Simulation summary

With r2SCAN, we obtain for In1 Sc4 (I4/m) an abs. cross section per particle volume (small sphere in water, 400–700 nm) of 22 μm²/μm³ and an abs. cross section per particle volume (small sphere in water, 700–1350 nm) of 5.2 μm²/μm³.
With r2SCAN+rVV10, we obtain for Cl4 F2 K2 Re1 (I4/mmm) a Vzz at the F nucleus of 10.1 ×10²¹ V/m² and an asymmetry parameter of the electric field gradient at F of 0.00.
With r2SCAN, we obtain for Cu1 Na2 P1 (Cmcm) (temp. 300 K) a size of cubic forces relative to harmonic forces in per cent for classical thermal motion of 24, a four-phonon percentage of the total scattering rate of heat-carrying phonons of 12 and a coherence contribution to lattice thermal conductivity in percent of 7.
With r2SCAN+rVV10, we obtain for Br7 Pu2 Rb2 (Cmmm) a saturation magnetic polarisation Js of 0.32 T and a spin polarization at EF of 100 %.
Calculations on B1 Fe4 Hf1 (P6/mmm) with r2SCAN yield a plasma frequency of 3.69 eV, a root mean square (RMS) electron velocity on the Fermi surface of 3.58 ×10⁵ m/s, a ρλ of 14.5 ×10⁻¹⁶ Ω m², a lowest Drude plasma frequency of 3.40 eV, a maximum plasma frequency of 4.20 eV and a ρλ product along the best axis of 14.2 ×10⁻¹⁶ Ω m².
With r2SCAN, we obtain for Li1 Mg6 O8 Sc1 (P4/mmm) a Vzz at the Li nucleus of 0.013 ×10²¹ V/m², an asymmetry parameter of the electric field gradient at Li of 0.00, an unsigned quadrupole coupling constant (QCC) of Li of 0.012 MHz, a highest nuclear quadrupole resonance frequency of lithium of 0.006 MHz, a Vzz at the Sc nucleus of 1.53 ×10²¹ V/m² and an asymmetry parameter of the electric field gradient at Sc of 0.00.
With r2SCAN+rVV10, we obtain for Ag1 Ba4 I2 Tl1 (P2/m) a total magnetic moment per atom of 0.08 μB/atom.
Calculations on Al2 Ca1 Ga2 O7 (P-1) with B1WC yield a theoretical VBM–CBM gap of 4.89 eV.
With r2SCAN, we obtain for half-Heusler TiRhSb (F-43m) a frequency of the strongest IR mode of 230 cm⁻¹, an integrated intensity of the strongest infrared absorption band of 1391 km/mol, a total infrared absorption intensity of 1481 km/mol and an ωLO,max of 279 cm⁻¹.
With r2SCAN+U, we obtain for Cs4 Np3 O12 Rb1 (I4/mmm) a formation enthalpy of -2.60 eV/atom.
With r2SCAN, we obtain for Pd4 Sc5 Si6 (Immm) an average on-site force constant of Sc of 123 N/m, an average on-site force constant of Pd of 139 N/m and an average on-site force constant of Si of 172 N/m.
Calculations on substitutional C on the Sb site (C_Sb) in half-Heusler ScPtSb (growth conditions giving the lowest defect formation energy) with r2SCAN with HSE06 band edges yield a defect formation energy at mid-gap of 4.39 eV.
With r2SCAN with HSE06 band edges, we obtain for interstitial Rh (Rh_i) in 3R-CuRhO2 a trap level Et − Ev (+1/+2) of 0.49 eV, a trap depth Ec − Et (+1/+2) of 1.76 eV, a trap level Et − Ev (0/+1) of 1.11 eV and a trap depth Ec − Et (0/+1) of 1.14 eV.
Calculations on Cu1 Ni9 Zn2 (P4/mmm) with r2SCAN yield an imaginary part of the dielectric constant due to interband transitions at 3 eV of 9.5 and an imaginary part of the dielectric constant due to interband transitions at 5 eV of 7.4.
With r2SCAN, we obtain for Au4 Pd3 Sr2 (Fmmm) an abs. cross section per particle volume (small sphere in water, 400–700 nm) of 20 μm²/μm³ and an abs. cross section per particle volume (small sphere in water, 700–1350 nm) of 4.6 μm²/μm³.
Calculations on B6 Ga1 O18 Sr6 Y1 (R-3) with r2SCAN yield a distance to the convex hull of 0.0 meV/atom, an E_coh of 6.36 eV/atom and a mass density of 4.40 g/cm³.
Calculations on the (110) facet of Mg2 Rh1 (I4/mmm) (film thickness 11.2 Å) with rVV10 yield a theoretical VBM–CBM gap of 0.00 eV.
Calculations on Be1 O2 Zn1 (I-42d) (temp. 600 K) with r2SCAN yield a frequency at which the normalised accumulated lattice thermal conductivity reaches 50% of 78 cm⁻¹ and a frequency at which the normalised accumulated lattice thermal conductivity reaches 90% of 378 cm⁻¹.
Calculations on a self-trapped hole in low-temperature monoclinic BaBiO3 (P21/c) with r2SCAN (remark: no self-trapped carrier was found) yield an energy gain upon self-trapping of 0.00 eV.
With r2SCAN+rVV10, we obtain for TlAuSe2 (I-42d) an average volume per atom of 28.4 Å³ per atom.
With HSE06, we obtain for Rb3 Sb1 Se4 (I-43m) a theoretical Eg^dir of 2.57 eV, a theoretical E_gap with SO coupling of 2.52 eV and a theoretical direct band gap with SOC of 2.52 eV.
Calculations on Lu2 Si1 Zn3 (Fmmm) (in the unit cell of Sc2Zn3Si) with r2SCAN yield a theoretical VBM–CBM gap of 0.00 eV.
Calculations on amorphous Si11Se89 with r2SCAN with HSE06's shift (remark: a learned potential made the glass) yield a refractive index at a wavelength of 1550 nm of 2.460.
With r2SCAN, we obtain for BaPbWO6 (P312) (at 2 GPa) an average volume per atom of 16.0 Å³ per atom.
With r2SCAN+rVV10, we obtain for La3 Sb1 Se6 (Cmc21) an electron density-of-states effective mass of 1.8 m_e, an effective density of states at the conduction band edge at 300 K of 5.8e+19 per cm³, an energy difference between the first and second conduction bands of 0.19 eV, a hole effective mass mp* of 2.4 m_e, an effective hole mass for density of states calculations of 4.2 m_e and a NV (300 K) of 2.2e+20 per cm³.
With HSE06, we obtain for Ba1 Cd1 Se4 Si1 (Fdd2) a theoretical Eg^dir of 3.53 eV and a theoretical E_gap with SO coupling of 3.40 eV.
With r2SCAN + spin-orbit coupling, we obtain for TaMnNi14 (P4/mmm) a spin-only saturation magnetization μ₀M_s of 0.73 T.
With r2SCAN+rVV10, we obtain for Cu2 La1 O4 S2 Sb2 (I4/mmm) a plasma frequency of 1.79 eV, a root mean square (RMS) electron velocity on the Fermi surface of 2.84 ×10⁵ m/s, a ρλ of 46.5 ×10⁻¹⁶ Ω m², a lowest Drude plasma frequency of 0.48 eV, a maximum plasma frequency of 2.17 eV and a ρλ product along the best axis of 32.3 ×10⁻¹⁶ Ω m².
Calculations on Ag1 F4 O1 V1 (P21/c) with r2SCAN yield a modulus of rigidity (G) of 11.7 GPa, a modulus of elasticity in tension of 30.7 GPa, a Poisson's ratio σ of 0.31, a mass density of 4.56 g/cm³, a bulk modulus B of 26.1 GPa and a universal anisotropy index A^U of 0.68.
Calculations on MoO(PO4) (Cc) with r2SCAN+U yield a shortest P–O bond length of 1.53 angstrom and a shortest Mo–O bond length of 1.69 angstrom.
With r2SCAN, we obtain for Ge1 Ta1 (Cmcm) an electronic density of states near the Fermi level (within about 0.2 eV) of 0.568 states/eV per atom, a Drude plasma energy ħω_p averaged over directions of 4.226 eV and a (ρλ)_avg over directions of 13.10 10⁻¹⁶ Ω m².
Calculations on Ac5 Ru1 S4 (C2/m) with r2SCAN yield an average volume per atom of 29.4 Å³ per atom.